{"compound": "Ga7InHg4O16", "space_group": "R-3m", "system": "carriers: electrons", "method": "HSE06", "smallest vertical energy difference, up to 5 eV, between the electron band and the next band near the conduction band edge in HSE06 [eV]": 2.46}
{"compound": "ThZrSe6", "space_group": "Pm", "system": "carriers: electrons", "method": "HSE06", "smallest vertical energy difference, up to 5 eV, between the electron band and the next band near the conduction band edge in HSE06 [eV]": 0.26, "limited conduction-band DOS effective mass from HSE06 [mₑ]": 0.75}